Compound	Space group	Case	Method	Computed largest eigenvalue gap in the neighborhood of the Fermi level [eV]	Computed electronic gap between occupied and empty levels [eV]
orthorhombic BaH₄P₂O₈	-	neutral H-site vacancy (VH) (site 2 of 2), 60-atom supercell	PBEsol+SOC	5.055	0.588
cubic CrAsTe	P2₁3, no. 198	-	r²SCAN	0.781	0.781
ZnGa2SiAs4	I-42m	-	r²SCAN	1.282	1.282
CuInW2O8	P2	S substituting for O (site 3 of 4), 1 in 16	HSE06	1.516	1.516
BaScCuTe3	Cmcm	-	M08-HX	3.045	3.045